First-principles data

According to PET-MAD-S 1.6 (machine-learned potential), Ta4NbW in P4/mmm, no. 123 has a unit cell volume of 106.2 Å³ and a number of atoms in the cell of 6.
At the DFT (PBEsol) level, ordered MnAs1.5P2.5 in P1, no. 1 shows a unit cell volume of 154.0 Å³, a number of atoms in the cell of 10 and a volume per atom of 15.40 Å³.